DFT results

Compound	Space group	Method	Result
Mn6Ga29	P-1	r²SCAN	elastic constant C24 1.0 GPa; elastic constant C25 1.6 GPa; elastic constant C26 1.3 GPa; elastic constant C34 2.4 GPa; elastic constant C35 -0.3 GPa; elastic constant C36 2.1 GPa
Ba2CaF8	Cm	r²SCAN	elastic constant C44 21.6 GPa; elastic constant C55 21.4 GPa; elastic constant C66 27.4 GPa; elastic constant C15 -1.2 GPa; elastic constant C25 12.9 GPa; elastic constant C35 4.5 GPa
Y2ScZrSb4	P2/m	r2SCAN+rVV10	elastic constant C46 24.3 GPa
C20H16Cu2N4O21V8	P-1	r2SCAN+rVV10	elastic constant C45 0.1 GPa; elastic constant C46 2.9 GPa; elastic constant C56 -0.1 GPa